When La3Ge2Cl (Immm, orthorhombic) is calculated with DFT-r2SCAN (remark: without scattering by electrons; metallic, and in good metals electrons carry most of the heat; the lattice part leaves out scattering by electrons, so may be too high), the lattice contribution to the thermal conductivity along a at 300 K (Boltzmann transport, r2SCAN functional) is 6.74 W/(m K), the b-axis κl at T = 300 K obtained by solving the BTE with the r²SCAN functional is 8.02 W/(m K), the phonon thermal conductivity along the c axis at 300 K from r2SCAN Boltzmann transport calculations is 3.98 W/(m K), the mean κ_lat at 300 K with no phonon–isotope scattering (r2SCAN phonon BTE) is 6.31 W/(m K) and the largest eigenvalue of κ_lat (r2SCAN, phonon BTE, T = 300 K) is 8.02 W/(m K).